Calculated properties

* Ba2MnIF5 (Immm): HSE06 maximum magnetic moment on an individual atom 4.29 μB, magnetization 0.00 T, energetic preference for ferromagnetism over the lowest-lying alternative ordering -8 meV per magnetic atom
* Y2Co15Zn2 (R-3m, No. 166): r2SCAN maximum magnetic moment on an individual atom 1.90 μB, magnetization 1.19 T, absolute value of the spin polarization at EF 58 %, energetic preference for ferromagnetism over the lowest-lying alternative ordering 137 meV per magnetic atom
* MnF3 (R-3c): r2SCAN maximum magnetic moment on an individual atom 3.40 μB, magnetization 0.85 T, absolute value of the spin polarization at EF 100 %; vs expt.: MnF3 (monoclinic, C2/c): ordered moment 4 μB (for Mn, neutron diffraction)
* Y2ScAs2 (P4/mbm, No. 127): r2SCAN maximum magnetic moment on an individual atom 0.21 μB, magnetization 0.08 T, absolute value of the spin polarization at EF 45 %